Simulation summary

1. PtHg [P4/mmm]: optB88-vdW conventional cell volume (2 atoms) 36.26 Å³, volume per atom 18.13 Å³
2. B5Bi3O12 [No. 62]: HSE06+D3 conventional cell volume (80 atoms) 923.2 Å³
3. Cu2GaMn [No. 123]: r2SCAN-L (remark: not the ground state; doubtful: it relaxed to a cell whose proportions differ from the given one's by over 8%) conventional cell volume (4 atoms) 51.60 Å³
4. SbS [P-3m1]: LDA conventional cell volume 286.7 Å³, number of atoms in the cell 12
5. NH4Hg2I3 [P-42m]: HSE06+D3 conventional cell volume (Z = 1) 250.8 Å³
6. Hf3O4S2 [No. 164]: r2SCAN+rVV10 conventional cell volume (Z = 2) 263.0 Å³
7. AuBa [No. 225]: PBE conventional cell volume 300.6 Å³, number of atoms in the cell 8
8. rock-salt CTi: PBE conventional cell volume (Z = 4) 81.35 Å³, volume per atom 10.17 Å³